DFT results

Compound & Symmetry & System & Theory & Remark & Result \\
\hline
Al(111)–SiC(110) (zinc blende structure) interface & - & - & r²SCAN+rVV10 & - & interlayer distance at the interface 2.11 Å \\
FeBeSi & Fdd2, No. 43 & - & r²SCAN shifted to the HSE06 gap & - & index of refraction for a-polarized light (589 nm) 5.06; refractive index n along [010] at λ = 589 nm 4.62; index of refraction for c-polarized light (589 nm) 4.42 \\
AcWN3 & Amm2 & - & HSE06 & - & enthalpy of formation -1.00 eV/atom \\
SrAu$_{2}$Sn$_{2}$ & P2$_{1}$/m, No. 11 & - & MACE-MPA-0 (machine-learned potential) & - & enthalpy of formation -0.57 eV/atom \\
CoIr & Pmmn & - & r²SCAN & - & imaginary dielectric function ε$_{2}$ (interband only) at 3 eV 20; imaginary dielectric function ε$_{2}$ (interband only) at 5 eV 8.1 \\
InAsSe$_{3}$ & C2/m, No. 12 & F incorporated on the Se sublattice (F$_{\mathrm{Se}}$), 4i site, fractional coordinates 0.32, 0, 0.41, growth regime where this defect forms most readily & r²SCAN+rVV10 with HSE06 band edges & - & formation energy (E$_{F}$ = E$_{g}$/2) 0.15 eV \\
CsK2 & P63/mmc & - & r²SCAN & - & elastic constant C$_{11}$ 4.6 GPa; elastic constant C$_{12}$ 1.9 GPa; elastic constant C$_{13}$ 1.7 GPa; elastic constant C$_{33}$ 4.7 GPa; elastic constant C$_{44}$ 1.1 GPa \\
KMnCl3 & P4/mbm & - & r²SCAN+U & - & shortest Mn–Cl bond length 2.53 Å; shortest K–Cl bond length 3.20 Å \\
MnPt$_{2}$ & Cmcm, No. 63 & - & r²SCAN & - & Mn 3d PDOS per atom integrated over occupied states 5.5; band center ε_3d − E$_{F}$ of occupied Mn states -3.25 eV; Pt 5d PDOS per atom integrated over occupied states 9.1; band center ε_5d − E$_{F}$ of occupied Pt states -3.48 eV \\
MgAuAl4Ge2 & R-3m & - & r²SCAN & - & shortest Al–Ge bond length 2.56 Å; shortest Au–Al bond length 2.56 Å; shortest Mg–Ge bond length 2.90 Å \\
FeNi$_{4}$Pt$_{4}$ & I4/mmm, No. 139 & - & r²SCAN & - & incompressibility 234 GPa \\
Zr$_{2}$RuPtSb$_{2}$ & I-42d, No. 122 & - & r²SCAN + SOC & The undoped crystal's own electrons and holes change the coefficient by 10 μV/K or more up to 10¹⁸ per cm³ at 900 K, and the second set's often at heavier doping and lower temperature too. Those values hang on the gap, and on giving electrons and holes the same relaxation time. HSE06 gives these bands a gap of 1.59 eV & intrinsic Seebeck coefficient at 600 K 167 μV/K; intrinsic Seebeck coefficient at 900 K 104 μV/K \\
BaHfV$_{2}$O$_{8}$ & P-3m1, No. 164 & free carriers (electrons) & r²SCAN + SOC & - & 300 K Seebeck coefficient when doped to 1e+18 carriers per cubic centimeter -556 μV/K; 300 K Seebeck coefficient when doped to 1e+19 carriers per cubic centimeter -360 μV/K; 300 K Seebeck coefficient when doped to 1e+20 carriers per cubic centimeter -185 μV/K; 300 K Seebeck coefficient when doped to 1e+21 carriers per cubic centimeter -73 μV/K \\
Ni$_{3}$Pt$_{4}$Zn$_{2}$ & C2/m, No. 12 & - & r²SCAN + SOC & - & spin contribution to the magnetization 0.26 T \\
SbOF & P2$_{1}$/c, No. 14 & - & r²SCAN+rVV10 & - & D$_{calc}$ 5.47 g/cc; E$_{hull}$ (compound itself excluded from the hull) -8 meV atom⁻¹; cohesive energy of the solid 4.12 eV/atom \\
ε-Ti2N & P42/mnm & V substituting for Ti, 25% V & revTPSS & doubtful: the average over energy may be far from the value at the Fermi level itself, and can even change the other way & DOS within ~0.4 eV of E$_{F}$ 0.581 states/eV per atom \\
KRb3Cl8F4 & I4/mmm & - & LDA & doubtful: it includes the strain energy of another functional's geometry & enthalpy of formation -1.72 eV/atom \\
Na3CePu2Se6 & C2/m & - & r²SCAN+rVV10 & - & electron effective mass for density of states calculations 14 m₀; effective conduction band density of states (300 K) 1.3e+21 per cm³; CB1–CB2 separation within the CBM spin channel 0.00 eV; hole density-of-states effective mass 19 m₀; hole effective density of states (Nv) at room temperature 2.1e+21 per cm³; spacing between the uppermost valence band and the next one of like spin 0.52 eV \\
ScGe$_{3}$O$_{6}$H$_{3}$ & R3m, No. 160 & - & SCAN & doubtful: it includes the strain energy of another functional's geometry & enthalpy of formation -1.48 eV/atom \\
Co$_{2}$Ga & Pnma, No. 62 & - & r²SCAN & - & gallium electric field gradient (V$_{zz}$) 3.39 ×10²¹ V/m²; EFG asymmetry (Ga) 0.60; Ga quadrupolar coupling constant C$_{Q}$ (absolute value) 14.0 MHz; maximum gallium nuclear quadrupole resonance (NQR) frequency 7.41 MHz \\
RuPt & Pmmn, No. 59 & - & r²SCAN & - & imaginary dielectric function ε$_{2}$ (interband only) at 3 eV 17; imaginary dielectric function ε$_{2}$ (interband only) at 5 eV 5.0 \\
Fe$_{4}$Ni$_{7}$Rh & P-1, No. 2 & - & r²SCAN & - & elastic constant C$_{44}$ 112 GPa; elastic constant C$_{55}$ 52.0 GPa; elastic constant C$_{66}$ 120 GPa; elastic constant C$_{14}$ 17.4 GPa; elastic constant C$_{15}$ 3.6 GPa; elastic constant C$_{16}$ -0.5 GPa \\
Ti6Ni7Ga16 & Fm-3m & - & r²SCAN & - & reflectance at a wavelength of 450 nm 49 %; reflectance at a wavelength of 550 nm 54 %; reflectance at a wavelength of 633 nm 57 %; reflectance at a wavelength of 650 nm 57 % \\
Im-3m Fe(100)/Imma Zn$_{2}$SnO$_{4}$(010) [spinel (110)] interface & - & - & r²SCAN+rVV10 & this method failed a lab check: work of separation & work of separation 2.78 J/m^2 \\